{"formula": "InGa4P2Sb3", "sg": "R3m", "xc": "DFT-PBEsol", "cell volume (hexagonal axes) [Å³]": 784.3, "number of formula units Z": 3}
{"formula": "Hf3TaNi2", "sg": "Fmm2", "xc": "HSEsol", "cell volume (Z = 4) [Å³]": 399.9, "volume per atom [Å³]": 16.66}
{"formula": "LaFeSb2", "sg": "P4/nmm", "xc": "DFT-PBEsol", "remark": "not the ground state; doubtful", "cell volume [Å³]": 186.8, "number of atoms in the cell": 8}
{"formula": "Cs2CdF5", "sg": "P4/mmm", "xc": "DFT-r2SCAN", "cell volume (8 atoms) [Å³]": 184.0}
{"formula": "Mg2PtZn", "sg": "P63/mmc", "xc": "r2SCAN-L", "cell volume [Å³]": 141.8, "number of formula units Z": 2}
{"formula": "CoPt2Cu3", "sg": "Pmmm", "xc": "DFT-r2SCAN", "cell volume (Z = 1) [Å³]": 77.06}
{"formula": "RaTiF6", "sg": "F-43m", "xc": "DFT-PBEsol", "cell volume [Å³]": 568.3, "number of atoms in the cell": 32}
{"formula": "NiPt", "sg": "P2", "xc": "MEAM (force field)", "cell volume [Å³]": 104.8, "number of atoms in the cell": 8, "volume per atom [Å³]": 13.10}
{"formula": "SrAuGa3", "sg": "I4mm", "xc": "SevenNet-l3i5 (machine-learned potential)", "cell volume [Å³]": 219.1, "number of formula units Z": 2, "volume per atom [Å³]": 21.91}
{"formula": "ScAlO3", "sg": "P63/mmc", "xc": "DFT-r2SCAN", "cell volume (10 atoms) [Å³]": 103.5, "volume per atom [Å³]": 10.35}
{"formula": "Y5Mg8Cu5", "sg": "Pmma", "xc": "DFT-r2SCAN", "cell volume [Å³]": 777.2, "number of formula units Z": 2, "volume per atom [Å³]": 21.59}
{"formula": "K6Fe2O5", "sg": "Cm", "xc": "r2SCAN+U", "cell volume (Z = 2) [Å³]": 519.7}
{"formula": "MnCoAl5", "sg": "P4/mmm", "xc": "DFT-r2SCAN", "cell volume (Z = 1) [Å³]": 103.1, "volume per atom [Å³]": 14.73}
{"formula": "As", "sg": "P2/m", "xc": "DFT-r2SCAN", "cell volume (16 atoms) [Å³]": 422.6}
{"formula": "TaSi2CGe2", "sg": "Imm2", "xc": "DFT-PBEsol", "cell volume [Å³]": 209.9, "number of atoms in the cell": 12}
{"formula": "ordered Sn0.5Ge0.25Si0.25", "sg": "Cm", "xc": "PET-OMat-S (machine-learned potential)", "cell volume (24 atoms) [Å³]": 692.8}